Computed values

## orthorhombic InGaP2S8 (space group P222)
HSE06+D3 results
remark: with a line 87% as strong at 420 cm⁻¹
HSE06 frequency of the most intense Raman mode in the 150–450 cm⁻¹ range: 156 cm-1